crystal; symmetry; system; method; result; measured
LiSrPbReO6; R3; gap: HSE06, wavelength: 288, period: 116, width: 35, height: 174; Meep, on r²SCAN with the gap of HSE06; "wire-grid polarizer extinction ratio at 288 nm 47.4 dB; optical transmission through the wire-grid polarizer (WGP) at 288 nm 40 %"; -
Zn5OS4; I-4m2, No. 119; -; r2SCAN; formation energy -1.06 eV per atom; -
tin monoxide; Pca2_1, No. 29; uniaxial strain ∥ [100]: -1.5%; HSE06; calculated bandgap 2.26 eV; unstrained SnO (P4/nmm): band gap = 0.7 eV (indirect, optical absorption)
Pd2Ag3; P2_1/m, No. 11; -; r2SCAN; "4d orbital population per Pd atom (occupied states) 9.5; centroid of the occupied Pd 4d PDOS (E_F = 0) -2.10 eV; 4d orbital population per Ag atom (occupied states) 9.9; centroid of the occupied Ag 4d PDOS (E_F = 0) -4.48 eV"; -